Ti2PTe2 (space group R-3m) by optB86b-vdW → unit cell volume (hexagonal axes) 325.2 Å³, number of formula units Z 3, volume per atom 21.68 Å³
ZnSrF4 (space group I41/a) by SevenNet-l3i5 (machine-learned potential) → unit cell volume 363.6 Å³, number of atoms in the cell 24
InFeAg2O4 (space group C2/m) by MACE-MPA-0 (machine-learned potential) → unit cell volume 226.5 Å³, number of formula units Z 2
SnPtY2 (space group Fm-3m) by r2SCAN+rVV10 → unit cell volume (16 atoms) 379.5 Å³, volume per atom 23.72 Å³
SnAl2CuSiAs5 (space group P1) by DFT-r2SCAN → unit cell volume 228.5 Å³, number of atoms in the cell 10
CuRu2Sc3 (space group P4/mmm) by DFT-r2SCAN → unit cell volume 99.30 Å³, number of formula units Z 1
rhombohedral BiFeO3 (space group R3c) by DFT-r2SCAN (remark: not the ground state; doubtful) → unit cell volume (hexagonal axes) 380.5 Å³, number of atoms in the cell 30
InNaS2 (space group P-3m1) by DFT (LDA) → unit cell volume (4 atoms) 80.42 Å³